At the r²SCAN level, Zr₂BBi [P6₃/mmc, #194] shows a maximum ρλ over the transport axes of 16.9 ×10⁻¹⁶ Ω m².
According to r²SCAN, Ti₃Nb₂Zn₃ [Immm, #71] has a maximum ρλ over the transport axes of 39.5 ×10⁻¹⁶ Ω m².
According to r²SCAN, LaY₄Cu₅ [P4/mmm, #123] has a maximum ρλ over the transport axes of 17.6 ×10⁻¹⁶ Ω m².
At the r²SCAN level, Y2Rh4Ge3Sb [P-4m2] shows a maximum ρλ over the transport axes of 34.9 ×10⁻¹⁶ Ω m².
At the r²SCAN level, LaMn₂C₂ [Fddd, #70] shows a maximum ρλ over the transport axes of 31.0 ×10⁻¹⁶ Ω m².
At the r²SCAN level, La₆InGe₂ [Immm, #71] shows a maximum ρλ over the transport axes of 83.3 ×10⁻¹⁶ Ω m² and a charge-current spin polarization Pj of -6 %.
At the r²SCAN level, MgIr₂Si₂ [I4/mmm, #139] shows a maximum ρλ over the transport axes of 28.4 ×10⁻¹⁶ Ω m².
According to r²SCAN, Ba2Pt6ZnSn [C2/m] has a maximum ρλ over the transport axes of 61.5 ×10⁻¹⁶ Ω m².
At the r²SCAN level, Sr2RuRhGe2 [P-4m2] shows a maximum ρλ over the transport axes of 22.9 ×10⁻¹⁶ Ω m².
According to r²SCAN, ordered Ba₃Mg₀.₅Zn₀.₅ [I4/mmm, #139] has a maximum ρλ over the transport axes of 81.4 ×10⁻¹⁶ Ω m².
According to r²SCAN, Pt₈Al₂Ge [C2/m, #12] has a maximum ρλ over the transport axes of 27.9 ×10⁻¹⁶ Ω m².
At the r²SCAN level, CeAm₅N₆ [C2/m, #12] shows a maximum ρλ over the transport axes of 43.0 ×10⁻¹⁶ Ω m² and a charge-current spin polarization Pj of 100 %.